DFT results

Calculations on Sr3Ag4Sn4 (space group Immm) with r2SCAN meta-GGA yield a mean Bader basin volume (Sr) of 20.9 Å³, a mean Bader basin volume (Ag) of 27.9 Å³ and a mean Bader basin volume (Sn) of 31.9 Å³.
With r2SCAN meta-GGA, we obtain for TlGd₂Cu₃S₅ (space group Cmcm) a mean Bader basin volume (Tl) of 28.9 Å³, a mean Bader basin volume (Gd) of 15.9 Å³, a mean Bader basin volume (Cu) of 13.8 Å³ and a mean Bader basin volume (S) of 24.9 Å³.
Calculations on ScMgPt₅Si₂ (space group P4/mmm) with r2SCAN meta-GGA yield a mean Bader basin volume (Sc) of 11.1 Å³, a mean Bader basin volume (Mg) of 5.2 Å³, a mean Bader basin volume (Pt) of 20.7 Å³ and a mean Bader basin volume (Si) of 11.1 Å³.
Calculations on Cu₃Te₂S (space group Cmcm) with r2SCAN meta-GGA yield a mean Bader basin volume (Cu) of 14.6 Å³, a mean Bader basin volume (Te) of 31.5 Å³ and a mean Bader basin volume (S) of 22.0 Å³.